DFT results

monoclinic Cu₂Te₂Se₅ [No. 12] / r2SCAN+rVV10 (remark: has imaginary modes; without LO-TO splitting) / top optical phonon: 221 cm-1
TaVSi [P4/nmm] / r²SCAN / mean Bader charge (Ta): 0.91 e / mean Bader charge (V): 0.63 e / mean Bader charge (Si): -1.54 e
magnetite (Fe3O4) [Fd-3m], at 5 GPa / CHGNet 0.3.0 (machine-learned potential) (remark: without LO-TO splitting) / top optical phonon: 503 cm-1; vs measured: Fe3O4 (magnetite, Fd-3m) at ambient pressure: highest zone-centre phonon = 668 cm⁻¹ (single crystal, A1g, highest of the Raman-active modes, polarized Raman)
rhombohedral Sr-Mg-Ag-In compound SrMg₄AgIn₂ [No. 166] / r²SCAN / interband ε2 (0.5 eV): 37 / interband ε2 (0.75 eV): 52 / interband ε2 (1 eV): 42 / interband ε2 (1.25 eV): 39 / interband ε2 (1.5 eV): 46 / interband ε2 (2 eV): 34
hexagonal Co-Ru compound Co₃Ru [No. 187] / r²SCAN / vibrational free energy (50 K): 35 meV/atom / vibrational free energy (100 K): 32 meV/atom / vibrational free energy (200 K): 17 meV/atom / vibrational free energy (600 K): -130 meV/atom / vibrational free energy (1000 K): -349 meV/atom
monoclinic lithium aluminum chloride (LiAlCl₄) [No. 14], (010) slab, Li-terminated, with Cl beneath / r²SCAN / outer atoms move out from slab middle (Li): -0.60 Å
monoclinic La₅O₂NS₄ [No. 12], (001) slab, terminated by half a plane of S, with S and La beneath and, on the other side, terminated by half a plane of S, with LaS beneath / r²SCAN / mean surface energy: 0.67 J/m² / mean tensile surface stress averaged over directions: 0.4 N/m
monoclinic lead titanium oxide (PbTiO₃) [No. 15], Ti interstitial, under the most favorable growth conditions for the defect / r2SCAN with HSE06 band edges (remark: further charges may be stable) / formation energy with Fermi level at valence band top (charge +4): -6.05 eV / formation energy with Fermi level at valence band top (charge +3): -3.56 eV
tetragonal Mg-Cu compound Mg₃Cu₄ [No. 139] / r²SCAN / energy of formation: 0.0 eV/atom
monoclinic lead ruthenium oxide (PbRuO₃) [No. 11] / PBEsol+DMFT / largest lasting moment of a d shell in the paramagnet: 0.018 μB / largest instantaneous moment of a d shell: 1.506 μB
orthorhombic W-Cr compound WCr₃ [No. 63] / r²SCAN / site moments (W): -0.70 μB
InOF [Pmmn] / r2SCAN+rVV10 shifted to the HSE06 gap / refractive index at long wavelengths: 1.79 / electronic permittivity: 3.22 / refractive index at 589 nm: 1.83 / birefringence at long wavelengths: 0.079 / birefringence at 589 nm: 0.089 / Abbe number: 30
cubic terbium copper antimonide (Tb₃Cu₃Sb₄) [No. 220], Mg replacing Cu, under the most favorable growth conditions for the defect / r2SCAN with HSE06 band edges (remark: further charges may be stable) / formation energy with Fermi level at valence band top (charge +1): 1.73 eV / formation energy with Fermi level at valence band top (charge 0): 2.30 eV
monoclinic potassium copper uranium chloride (K₂CuUCl₈) [No. 10] / r2SCAN+U / net moment: 0.1 μB/atom
trigonal Tm₂O₂(CN₂) [No. 164], mobile electrons / r2SCAN+SOC / Seebeck coefficient at 300 K (doping 1e+18 per cm³): -449 μV/K / Seebeck coefficient at 300 K (doping 1e+19 per cm³): -255 μV/K / Seebeck coefficient at 300 K (doping 1e+20 per cm³): -96 μV/K / Seebeck coefficient at 300 K (doping 1e+21 per cm³): -31 μV/K
Co3Ni [P4/mmm] / LDA / volume: 10 Å³/atom